DFT (r2SCAN) run on Sc2MnFeSi2C (Cm) finished: C44 = 118 GPa, C55 = 83.6 GPa, C66 = 79.2 GPa, C15 = 14.3 GPa, C25 = 0.4 GPa, C35 = -1.1 GPa
DFT (r2SCAN) run on NbNiRuIr intermetallic (Pmmm) finished: intraband plasma frequency = 5.42 eV, Fermi velocity vF (rms) = 5.28 ×10⁵ m/s, ρλ = 9.65 ×10⁻¹⁶ Ω m², min. plasma freq. = 4.71 eV, max. plasma freq. = 6.08 eV, electrical resistivity times electron mean free path (ρ·λ) for transport along the best axis = 7.74 ×10⁻¹⁶ Ω m²
DFT (r2SCAN) run on ZrPtIn intermetallic (P-62c) finished: Zr-4d N(EF) per eV per Zr atom = 0.62, Pt-5d N(EF) per eV per Pt atom = 0.15, In-5s N(EF) per eV per In atom = 0.013, In-5p N(EF) per eV per In atom = 0.16
r2SCAN+U+rVV10 run on KCrVCl6 (P-31c) finished: Curie temperature TC = 37 K, magnetic transition temperature (MFA) = 98 K, TCW = 98 K, magnon band width = 33 meV, magnon stiffness constant D = 12 meV Å², exchange stiffness parameter = 0.13 pJ/m
DFT (PBEsol) run on ZrTi3N2S2 (P3m1) (remark: without LO-TO splitting) finished: maximum zone-center phonon frequency (no LO-TO splitting) = 578 cm-1
r2SCAN+U run on Cu3GeO4 (Pmn2_1) finished: Vzz(Ge) = -4.37 ×10²¹ V/m², EFG asymmetry (Ge) = 0.14, absolute value of eQV_zz/h at the germanium nucleus = 20.7 MHz, highest ν_NQR(Ge) = 3.44 MHz
r2SCAN+rVV10 run on melt-quenched amorphous aluminum barium oxide (Al0.68Ba0.32O1.34) (remark: a learned potential made the glass) finished: Cahill-Watson-Pohl minimum thermal conductivity at T = 300 K = 0.84 W/(m K), glass-limit thermal conductivity from Cahill's formula for T ≫ ΘD = 0.92 W/(m K), longitudinal acoustic (LA) sound velocity vLA = 4.88 km/s, transverse speed of sound = 2.63 km/s
DFT (r2SCAN) run on calcium gallium arsenide Ca3GaAs3 (Pnma) finished: dimensionless Fröhlich coupling strength for electrons = 0.758, electron polaron binding energy = 21 meV, electron polaron effective mass = 0.37 mₑ, Frohlich coupling strength for holes = 0.737, polaron binding energy for holes = 20 meV, m* (hole polaron) = 0.36 mₑ
DFT (r2SCAN) run on Sr23HgSi8O40 (P2) finished: magnetic moment = 0.00 μB per atom
DFT (r2SCAN) run on Ho3GaO6 (Cmc21) finished: r2SCAN-BTE κl ∥ a at 300 K = 5.55 W/(m K), κL along b at 300 K (r2SCAN, phonon BTE) = 4.81 W/(m K), phonon thermal conductivity along the c axis at 300 K from r2SCAN Boltzmann transport calculations = 7.51 W/(m K), thermal-conductivity-weighted median phonon mean free path at 300 K from r2SCAN BTE calculations = 67.2 nm, r2SCAN-BTE orientationally averaged lattice thermal conductivity at 300 K in the isotopically pure limit = 5.96 W/(m K), τ_4ph⁻¹/τ_tot⁻¹ for heat-carrying modes (r2SCAN-BTE, T = 300 K) = 6.0 %
rVV10 run on HfTeSe4 (P2/m), two-dimensional (2D) nanosheet, 3-layer slab finished: energy of cleavage = 0.40 J m-2
r2SCAN+rVV10 run on melt-quenched amorphous tantalum barium aluminum oxide (Ta0.5Ba0.3Al0.2O1.85) (remark: a learned potential made the glass) finished: density = 6.34 g/cc
DFT (r2SCAN) run on indium aluminum phosphide InAl2P3 (I-4m2) finished: average volume per atom = 22.1 Å³ per atom
DFT (r2SCAN) run on lanthanum iridium germanide LaIr4Ge2 (P4_2/mnm) (remark: metallic, and in good metals electrons carry most of the heat) finished: B/G ratio = 2.49, longitudinal speed of sound = 4.63 km/s, vt = 2.37 km/s, average elastic wave velocity vm = 2.65 km/s, Debye characteristic temperature = 307 K, minimum lattice thermal conductivity κ_min = 0.79 W/(m K)
r2SCAN+rVV10 run on C8H5LiO4 (P21/c) finished: C46 = 16.6 GPa
DFT (PBEsol) run on Mg3Sc4Rh (P4/mmm) (remark: without LO-TO splitting) finished: maximum zone-center phonon frequency (no LO-TO splitting) = 270 cm-1